CrNiRuRh in Pmmm; DFT-r2SCAN; ΔE_hull: 83 meV/atom; E_coh: 4.96 eV atom⁻¹; density of states at the Fermi level: 0.84 per eV per atom; band-structure Sommerfeld coefficient γ_band: 7.88 mJ/(mol K²); density: 10.13 g/cc
Fe₂As₃Te in Pm; DFT-r2SCAN; ΔE_hull: 51 meV/atom; E_coh: 3.44 eV atom⁻¹; density of states at the Fermi level: 0.23 per eV per atom; band-structure Sommerfeld coefficient γ_band: 3.24 mJ/(mol K²); density: 7.58 g/cc; formation energy E_f calculated with spin–orbit coupling (SOC): -0.073 eV atom⁻¹
Y₂PtGe in P2₁/m; DFT-r2SCAN; ΔE_hull: 0.0 meV/atom; E_coh: 5.64 eV atom⁻¹; density of states at the Fermi level: 0.18 per eV per atom; band-structure Sommerfeld coefficient γ_band: 1.72 mJ/(mol K²); density: 8.09 g/cc; formation energy E_f calculated with spin–orbit coupling (SOC): -1.182 eV atom⁻¹
BaCo(SeO₃)₂ in Pnma; r2SCAN+U; CV at 50 K: 49 J/(mol K); CV at 100 K: 104 J/(mol K); CV at 200 K: 164 J/(mol K); CV at 298 K: 195 J/(mol K); CV at 600 K: 232 J/(mol K); CV at 1000 K: 242 J/(mol K)
K₄Y₃SbSe₈ in R3̄m; r2SCAN+rVV10; vibrational entropy at 50 K: 77 J/(mol K); vibrational entropy at 100 K: 238 J/(mol K); vibrational entropy at 200 K: 475 J/(mol K); vibrational entropy at 298 K: 626 J/(mol K); vibrational entropy at 600 K: 899 J/(mol K); vibrational entropy at 1000 K: 1102 J/(mol K)
SnHgS₂ in R3m; DFT-r2SCAN; lowest zone-centre optic mode frequency (negative when imaginary): 17.20 cm⁻¹; mean linear expansion coefficient α at 300 K: 8.956 ppm/°C; α⊥c(300 K): 11.86 ppm/°C; linear thermal expansion coefficient parallel to the c axis at 300 K: 3.156 ppm/°C; overall Grueneisen parameter (T = 300 K): 0.591; heat capacity at 300 K under constant pressure: 95.92 J/(mol K)
Ru₂Al₃ in I4/mmm; DFT-r2SCAN; CV at 50 K: 13.0 J/(mol K); CV at 100 K: 48.5 J/(mol K); CV at 200 K: 92.5 J/(mol K); CV at 298 K: 108.0 J/(mol K); CV at 600 K: 120.5 J/(mol K); CV at 1000 K: 123.0 J/(mol K)
chalcopyrite magnesium germanium diarsenide (MgGeAs2); first-order quasi-harmonic phonons in HSE06 (with r2SCAN's k-mesh correction); Reuss bound on the bulk modulus at 300 K calculated with the HSE06 hybrid functional: 58.4 GPa; HSE06 average coefficient of linear thermal expansion between 300 and 1000 K: 5.8 ppm/°C; mean linear thermal expansivity αV/3 at 300 K from HSE06: 5.2 ppm/°C; HSE06 Grüneisen parameter γ at 300 K: 0.59; heat capacity at constant pressure at 300 K by HSE06: 92.0 J/(mol K); HSE06 thermal pressure coefficient at 300 K: 0.91 MPa/K
PdV₂Te₆ in C2/m; r2SCAN+rVV10; ΔE_hull: 70 meV/atom; E_coh: 3.67 eV atom⁻¹; density of states at the Fermi level: 0.63 per eV per atom; band-structure Sommerfeld coefficient γ_band: 13.41 mJ/(mol K²); density: 6.92 g/cc; formation energy E_f calculated with spin–orbit coupling (SOC): -0.412 eV atom⁻¹
amorphous Ta52Mo38Ni10; DFT-r2SCAN (remark: a learned potential made the glass; some cells are partly ordered); phonon contribution to the entropy at 300 K: 4.45 k_B per atom; E_ZPE: 27.1 meV/atom
Sr₂RhAuAl₄ in Amm2; DFT-r2SCAN; ΔE_hull: 30 meV/atom; E_coh: 3.99 eV atom⁻¹; density of states at the Fermi level: 0.43 per eV per atom; band-structure Sommerfeld coefficient γ_band: 8.16 mJ/(mol K²); density: 5.34 g/cc; formation energy E_f calculated with spin–orbit coupling (SOC): -0.654 eV atom⁻¹
NiAuSn4 in P4/mmm, (101) surface, 11.2 Å film; PBEsol+DMFT; Sommerfeld coefficient: 6.960 mJ/(mol K²)
Ag2Li2MoO4 in C2/m, on the lattice of Na2Li2MoO4; PBEsol+DMFT; Sommerfeld coefficient: 47.367 mJ/(mol K²)
TiRhCuSn in F4̄3m; PBEsol+DMFT; Sommerfeld coefficient: 2.992 mJ/(mol K²)
Mg₃Sc₄Rh in P4/mmm; PBEsol+DMFT; Sommerfeld coefficient: 17.072 mJ/(mol K²)
Fe₂Pu₃N₆ in I4/mmm; DFT-r2SCAN; ΔE_hull: 0.0 meV/atom; E_coh: 5.34 eV atom⁻¹; density of states at the Fermi level: 0.40 per eV per atom; band-structure Sommerfeld coefficient γ_band: 10.3 mJ/(mol K²); density: 11.88 g/cc; formation energy E_f calculated with spin–orbit coupling (SOC): -1.010 eV atom⁻¹
HgZrPd in P4/nmm; PBEsol+DMFT; Sommerfeld coefficient: 3.540 mJ/(mol K²)
melt-quenched amorphous Se₀.₆₃Si₀.₂₃Ge₀.₁₄; r2SCAN+rVV10 (remark: a learned potential made the glass); phonon contribution to the entropy at 300 K: 4.40 k_B per atom; E_ZPE: 35.7 meV/atom
Ni2InP in Pmmn; DFT-r2SCAN; ΔE_hull: 0.0 meV/atom; E_coh: 4.20 eV atom⁻¹; density of states at the Fermi level: 0.39 per eV per atom; band-structure Sommerfeld coefficient γ_band: 3.68 mJ/(mol K²); density: 7.59 g/cc
dysprosium ferrite (DyFeO3) in R3c; hybrid HSE06, quasi-harmonic to first order, at constant pressure, with the electrons' part, if any; heat capacity at constant pressure at 300 K by HSE06: 100.0 J/(mol K)
CoNiPd₄ in Cmmm; DFT-r2SCAN; ΔE_hull: 3 meV/atom; E_coh: 4.32 eV atom⁻¹; density of states at the Fermi level: 0.80 per eV per atom; band-structure Sommerfeld coefficient γ_band: 11.34 mJ/(mol K²); density: 10.93 g/cc
Sc₅Ge₄ in Pnma; DFT-r2SCAN; ΔE_hull: 0.0 meV/atom; E_coh: 4.89 eV atom⁻¹; density of states at the Fermi level: 0.45 per eV per atom; band-structure Sommerfeld coefficient γ_band: 9.45 mJ/(mol K²); density: 4.80 g/cc
Rh₂VAl in Fm3̄m; PBEsol+DMFT; Sommerfeld coefficient: 29.640 mJ/(mol K²)
ScCoSi in Pnma, temperature: 300; self-consistent phonons (a learned potential corrected by r2SCAN, on DFT's structure as the potential relaxed it when warm); lattice vibrational entropy at T = 300 K (SCPH, ML force field corrected to r2SCAN): 69.9 J/(mol K); dynamical stabilization temperature (SCPH, r2SCAN-corrected potential): 0.0 K; anharmonicity measure σ^A at 300 K without zero-point motion (SCPH, r2SCAN-corrected potential): 0.16
Ba5SrAg4 in C2/m; DFT-r2SCAN; ΔE_hull: 54 meV/atom; E_coh: 2.51 eV atom⁻¹; density of states at the Fermi level: 0.65 per eV per atom; band-structure Sommerfeld coefficient γ_band: 15.2 mJ/(mol K²); density: 5.06 g/cc
Y₂CoPt₃Si₄ in P4̄m2; PBEsol+DMFT; Sommerfeld coefficient: 21.66 mJ/(mol K²)
CePu₂O₄ in Fd3̄m; r2SCAN+U; ΔE_hull: 139 meV/atom; density of states at the Fermi level: 0.62 per eV per atom; band-structure Sommerfeld coefficient γ_band: 10.22 mJ/(mol K²); density: 9.23 g/cc; Fermi-level DOS including spin-orbit effects: 0.62 per eV per atom
amorphous Al58Si22Sr20 oxide; r2SCAN+rVV10 (remark: a learned potential made the glass); phonon contribution to the entropy at 300 K: 1.96 k_B per atom; E_ZPE: 87.7 meV/atom
Na₃Ce₃TiS₈ in R3̄m; DFT-r2SCAN; ΔE_hull: 41 meV/atom; E_coh: 4.84 eV atom⁻¹; density of states at the Fermi level: 0.46 per eV per atom; band-structure Sommerfeld coefficient γ_band: 16.4 mJ/(mol K²); density: 3.52 g/cc
K₂CdNpO₆ in Fm3̄m; DFT-r2SCAN; ΔE_hull: 101 meV/atom; E_coh: 4.48 eV atom⁻¹; density of states at the Fermi level: 0.45 per eV per atom; band-structure Sommerfeld coefficient γ_band: 10.6 mJ/(mol K²); density: 5.77 g/cc; formation energy E_f calculated with spin–orbit coupling (SOC): -2.121 eV atom⁻¹
FeCo₆Rh in Amm2; DFT-r2SCAN; ΔE_hull: 54 meV/atom; E_coh: 4.82 eV atom⁻¹; density of states at the Fermi level: 0.60 per eV per atom; band-structure Sommerfeld coefficient γ_band: 11.36 mJ/(mol K²); density: 9.25 g/cc
monoclinic indium orthotantalate (InTaO4); r2SCAN, harmonic, at constant volume; CV(298 K) from r2SCAN harmonic phonons: 112.8 J/(mol K)